Boltzmann equation in r2SCAN run on barium zirconium borate (#148), temperature: 300 finished: lattice thermal conductivity (κ_xx + κ_yy + κ_zz)/3 at 300 K in r2SCAN = 2.11 W/m-K
GGA-PBEsol run on NaBeTaO4 (Pnma) finished: high-frequency dielectric constant ε_∞ = 3.69, lowest Γ-point optical vibrational wavenumber = -39 cm⁻¹, highest Γ-point phonon frequency including LO–TO splitting = 1017 cm⁻¹